Calculated properties

| compound | space group | method | result |
|---|---|---|---|
| silver zinc aluminum oxide AgZn2AlO4 | I-42m, no. 121 | DFT (PBEsol) | volume of the conventional unit cell (Z = 2) 193.0 Å³ |
| TiPd14Ag | P4/mmm | r2SCAN meta-GGA | unit-cell volume 240.3 Å³; number of atoms in the cell 16; volume per atom 15.02 Å³ |